First-principles data

With r²SCAN+rVV10, we obtain for amorphous Zr86Sc8Hf6 oxynitride with 13% N (remark: a learned potential made the glass) a density of 5.696 g/cm³, a Young's modulus of 134.874 GPa, a mean coordination of the cations of 6.289, a mean bond length of 2.134 Å and a formation energy of -3.390 eV/atom.